First-principles data

Q: What does r2SCAN+rVV10 give for K2CuBr3 (#62)?
A: The vibrational entropy at 50 K is 49.8 J/(mol K), the vibrational entropy at 100 K is 121.8 J/(mol K), the vibrational entropy at 200 K is 214.8 J/(mol K), the vibrational entropy at 298 K is 273.0 J/(mol K), the vibrational entropy at 600 K is 376.2 J/(mol K) and the vibrational entropy at 1000 K is 452.4 J/(mol K).

Q: What does r2SCAN give for Y4MgAgZn2 (#166)?
A: The distance to the convex hull is 16 meV per atom, the crystal binding energy relative to isolated atoms is 3.29 eV per atom, the total density of states (TDOS) at E_F is 0.72 per eV per atom, the γ_band is 13.68 mJ/(mol K²) and the density is 5.34 g/cc.

Task: estimate the PBEsol+DMFT result for Y5CoPd4 (#123).
Answer: γ 24.21 mJ/(mol K²)

Q: What does PBEsol+DMFT give for SrRu2GeAs (#107)?
A: The γ is 6.340 mJ/(mol K²).

Q: What does r2SCAN give for CuBi with Ag on 2 of 12 Cu sites and Pb on 5 of 12 Bi sites?
A: The volume change on formation from the elements is -3.70 %, the energy of formation ΔE_f is 0.0894 eV/atom and the decomposition energy (compound minus competing phases) is 0.089 eV/atom.

Task: estimate the r2SCAN result for Sc8Ni2Zn (#12).
Answer: distance to the convex hull 87 meV per atom, crystal binding energy relative to isolated atoms 4.10 eV per atom, total density of states (TDOS) at E_F 0.84 per eV per atom, γ_band 21.7 mJ/(mol K²) and density 3.93 g/cc

Task: estimate the r2SCAN+U result for Sr2NiRhO6 (#87).
Answer: molar heat capacity at constant volume at 50 K 38 J/(mol K), molar heat capacity at constant volume at 100 K 96 J/(mol K), molar heat capacity at constant volume at 200 K 168 J/(mol K), molar heat capacity at constant volume at 298 K 203 J/(mol K), molar heat capacity at constant volume at 600 K 235 J/(mol K) and molar heat capacity at constant volume at 1000 K 244 J/(mol K)

Q: What does r2SCAN give for half-Heusler ErAuPb (remark: 4f levels left out)?
A: The distance to the convex hull is 0.0 meV per atom, the total density of states (TDOS) at E_F is 0.04 per eV per atom, the γ_band is 0.27 mJ/(mol K²), the density is 12.4 g/cc and the SOC-corrected formation energy is -0.807 eV per atom.

Task: estimate the PBEsol+DMFT result for CuBeSe2 (#122) (uniaxially strained by +0.5% along [110]).
Answer: γ 7.508 mJ/(mol K²)

Q: What does r2SCAN+rVV10 give for ZrCl3 (#12)?
A: The molar heat capacity at constant volume at 50 K is 28.0 J/(mol K), the molar heat capacity at constant volume at 100 K is 58.0 J/(mol K), the molar heat capacity at constant volume at 200 K is 84.0 J/(mol K), the molar heat capacity at constant volume at 298 K is 92.0 J/(mol K), the molar heat capacity at constant volume at 600 K is 97.6 J/(mol K) and the molar heat capacity at constant volume at 1000 K is 99.2 J/(mol K).
As measured, ZrCl3 (phase not stated) has a heat capacity of 96.2 J/(mol K) (298 K).

Q: What does r2SCAN give for Pd8AuSb2 (#12)?
A: The distance to the convex hull is 39 meV per atom, the crystal binding energy relative to isolated atoms is 4.06 eV per atom, the total density of states (TDOS) at E_F is 0.48 per eV per atom, the γ_band is 12.3 mJ/(mol K²), the density is 11.86 g/cc and the SOC-corrected formation energy is -0.296 eV per atom.

Task: estimate the PBEsol+DMFT at 600 K with a fixed double counting result for V3Mn2Fe (#164) (double counting: fixed, bands: pbesol, kelvin: 600).
Answer: relative DMFT spectral weight of the magnetic ions at the poorer gap edge (taken as 0 for no gap or a gap set by a wide band) 0.00 % and electronic heat capacity coefficient by DMFT 42 mJ/(mol K²)